When orthorhombic GaCr2Ti2S8 in Imm2 is calculated with r2SCAN meta-GGA, the shear modulus of elasticity is 40.9 GPa, the Young's modulus is 103 GPa, the lateral contraction ratio ν is 0.26, the mass density is 3.56 g cm⁻³, the bulk modulus under hydrostatic loading is 70.1 GPa and the universal anisotropy index A^U is 0.19.
We ran r2SCAN meta-GGA on rhombohedral Ni2AuIn4 in R-3m and found that its shear modulus of elasticity is 27.9 GPa, its Young's modulus is 76.0 GPa, its lateral contraction ratio ν is 0.36, its mass density is 9.32 g cm⁻³, its bulk modulus under hydrostatic loading is 91.9 GPa and its universal anisotropy index A^U is 0.73.
We ran r2SCAN meta-GGA on hexagonal Mn3N in P6_322 and found that its shear modulus of elasticity is 77.2 GPa, its Young's modulus is 181 GPa, its lateral contraction ratio ν is 0.17, its mass density is 6.29 g cm⁻³, its bulk modulus under hydrostatic loading is 91.7 GPa and its universal anisotropy index A^U is 0.01.
We ran r²SCAN+U+rVV10 on monoclinic InCrF6 in C2/m and found that its shear modulus of elasticity is 30.6 GPa, its Young's modulus is 78.1 GPa, its lateral contraction ratio ν is 0.28, its mass density is 4.65 g cm⁻³, its bulk modulus under hydrostatic loading is 40.7 GPa and its universal anisotropy index A^U is 11.